| Compound | Space group | Theory | Result |
|---|---|---|---|
| Zr2Zn | P63/mmc, #194 | DFT (r2SCAN) | unit cell volume 119.7 Å³; number of atoms in the cell 6 |
| PtHf4C4Sn | P3m1, #156 | DFT (PBEsol) | unit cell volume 172.5 Å³; number of atoms in the cell 10 |
| Ga24WB7N32 | P1 | DFT (r2SCAN) | unit cell volume (64 atoms) 666.2 Å³ |
| LaYGeN2O2 | P3m1, #156 | DFT (r2SCAN) | unit cell volume (Z = 1) 118.9 Å³ |
| CuAu-ordered Ga0.5Al0.5N | P-4m2, #115 | PET-OMat-S (machine-learned potential) | unit cell volume (4 atoms) 44.76 Å³; volume per atom 11.19 Å³ |
| Fe2NiSi | P4/mmm, #123 | DFT (r2SCAN) | unit cell volume (4 atoms) 44.80 Å³ |
| CdI2-type NiO2 | - | PET-OMat-S+D3(BJ) (machine-learned potential) | unit cell volume 29.96 Å³; number of atoms in the cell 3; volume per atom 9.988 Å³ |
| Ir3Ge7 | Im-3m, #229 | DFT (r2SCAN) | unit cell volume 659.6 Å³; number of atoms in the cell 40 |
| LaScGe | P4/nmm, #129 | DFT (r2SCAN) | unit cell volume (6 atoms) 155.8 Å³ |
| Ca4PBiBr2 | P2/m | DFT (LDA) | unit cell volume (8 atoms) 221.2 Å³; volume per atom 27.65 Å³ |
| GeIBr2 | C2/m, #12 | r2SCAN+rVV10 | unit cell volume 603.0 Å³; number of atoms in the cell 16; volume per atom 37.69 Å³ |
| Ti2RuO6 | P42/mnm, #136 | DFT (r2SCAN) | unit cell volume 189.5 Å³; number of formula units Z 2 |
| Hf3GeB4 | P-6m2, #187 | DFT (PBEsol) | unit cell volume (8 atoms) 95.20 Å³; volume per atom 11.90 Å³ |
| Hf2TiS2Se4 | P3m1, #156 | rVV10 | unit cell volume (Z = 1) 213.4 Å³ |
| HfZr5N5 | C2/m | OFR2 | unit cell volume (22 atoms) 285.1 Å³ |
| 1T-NiTe2 | - | optB86b-vdW | unit cell volume (Z = 1) 67.86 Å³; volume per atom 22.62 Å³ |